{"compound": "Se1 Si1 Th1", "space_group": "I4/mmm, No. 139", "system": "electrons", "method": "r²SCAN + SOC", "remark": "The undoped crystal's own electrons and holes change the coefficient by 10 μV/K or more up to 10²⁰ per cm³ at 300 K, up to 10²¹ at 600 K and up to 10²¹ at 900 K, and the second set's often at heavier doping and lower temperature too. Those values, of which some even have their sign reversed, hang on the overlap, and on giving electrons and holes the same relaxation time. r2SCAN can close a real gap. HSE06 gives these bands no gap", "thermopower at 600 K for a doping level of 1e+20 cm⁻³ [uV/K]": 23, "thermopower at 600 K for a doping level of 1e+21 cm⁻³ [uV/K]": -57}